First-principles data

GePt2Si [Pmm2, No. 25]; PET-OMat-S (machine-learned potential); volume of the conventional unit cell: 69.07 Å³; number of formula units Z: 1
AsCsN2Zn4 [P4/mmm, No. 123]; PET-MAD-S 1.6 (machine-learned potential); volume of the conventional unit cell: 138.3 Å³; number of formula units Z: 1
AsPSb2Sr6 [P21/c, No. 14]; r²SCAN+rVV10; volume of the conventional unit cell: 735.4 Å³; number of atoms in the cell: 20
Mg4O8SiSn [P3m1, No. 156]; MACE-MPA-0+D3(BJ) (machine-learned potential); volume of the conventional unit cell: 159.5 Å³; number of formula units Z: 1
AuCu2SbS4 [I-42m]; DFT (r2SCAN); volume of the conventional unit cell (16 atoms): 330.4 Å³; volume per atom: 20.65 Å³
LaPt2Si [Pnma, No. 62]; DFT (r2SCAN); volume of the conventional unit cell (16 atoms): 307.0 Å³; volume per atom: 19.19 Å³
CsSnTeS2 [P1]; r²SCAN-L; volume of the conventional unit cell (10 atoms): 367.5 Å³
Cd8SeTe7 [F-43m, No. 216]; r²SCAN+rVV10; volume of the conventional unit cell: 2163 Å³; number of formula units Z: 4
BLaNiRh2 [P4/mmm, No. 123]; DFT (LDA); volume of the conventional unit cell: 70.94 Å³; number of atoms in the cell: 5
LaRbSe2 [R-3m, No. 166]; DFT (r2SCAN); volume of the conventional unit cell (hexagonal axes): 411.4 Å³; number of formula units Z: 3
CNb2Si [P63/mmc, No. 194]; DFT (r2SCAN); volume of the conventional unit cell (Z = 2): 111.4 Å³
HfZn [P4/nmm, No. 129]; MACE-MPA-0 (machine-learned potential); volume of the conventional unit cell: 73.63 Å³; number of formula units Z: 2
Ta4Ti [Fmmm, No. 69]; DFT (PBEsol); volume of the conventional unit cell: 349.1 Å³; number of formula units Z: 4; volume per atom: 17.45 Å³
MnMo7 [P4/mmm]; SevenNet-l3i5 (machine-learned potential); volume of the conventional unit cell: 124.3 Å³; number of atoms in the cell: 8
CaIr2P2 [P3221, No. 154]; DFT (r2SCAN); volume of the conventional unit cell: 267.3 Å³; number of formula units Z: 3
GaPRu2 [P21, No. 4]; DFT (LDA); volume of the conventional unit cell (8 atoms): 105.5 Å³; volume per atom: 13.19 Å³
Fe2GaMn [Fm-3m, No. 225]; BLYP; volume of the conventional unit cell: 191.8 Å³; number of formula units Z: 4
Mg2MnO6V [P4/mmm, No. 123]; DFT (PBE); volume of the conventional unit cell: 104.3 Å³; number of atoms in the cell: 10
C2SiV [P3m1, No. 156]; PET-OMat-S (machine-learned potential); volume of the conventional unit cell (Z = 2): 88.58 Å³
C8Si7Ti [P3m1, No. 156]; SevenNet-0 (machine-learned potential); volume of the conventional unit cell (16 atoms): 172.4 Å³; volume per atom: 10.78 Å³
Pd4SSe4Te3 [P1, No. 1]; DFT (PBE); volume of the conventional unit cell: 269.7 Å³; number of atoms in the cell: 12; volume per atom: 22.47 Å³
rock-salt HfC [Fm-3m]; DFT (r2SCAN); volume of the conventional unit cell (8 atoms): 100.5 Å³; volume per atom: 12.56 Å³
HfNi2Si2 [I4/mmm]; DFT (PBE); volume of the conventional unit cell (Z = 2): 136.4 Å³; volume per atom: 13.64 Å³
Mo3S5Se5W2 [Cm, No. 8]; rVV10; volume of the conventional unit cell (30 atoms): 598.8 Å³; volume per atom: 19.96 Å³
AlCuW [Fmmm, No. 69]; hybrid DFT (HSE06); volume of the conventional unit cell (24 atoms): 343.4 Å³; volume per atom: 14.31 Å³
ErGePd [Imm2, No. 44]; DFT (PBE); volume of the conventional unit cell: 232.2 Å³; number of formula units Z: 4; volume per atom: 19.35 Å³
BiO3Y [R3c, No. 161]; DFT (PBEsol); volume of the conventional unit cell (hexagonal axes): 461.4 Å³; number of formula units Z: 6; volume per atom: 15.38 Å³
Ag2SSiTe2 [Cmc21, No. 36]; PET-MAD-S 1.6 (machine-learned potential); volume of the conventional unit cell (24 atoms): 641.6 Å³
Fe3MoPt4 [Pmma, No. 51]; DFT (r2SCAN); volume of the conventional unit cell: 228.2 Å³; number of atoms in the cell: 16
Ge3Mo2Si5W2 [Pm, No. 6]; SevenNet-0 (machine-learned potential); volume of the conventional unit cell (12 atoms): 171.7 Å³
AsLiO5Zr [C2/c, No. 15]; r²SCAN0+SOC; volume of the conventional unit cell: 421.9 Å³; number of formula units Z: 4
AlCo2Mn [Fm-3m, No. 225]; DFT (PBEsol); volume of the conventional unit cell (Z = 4): 177.9 Å³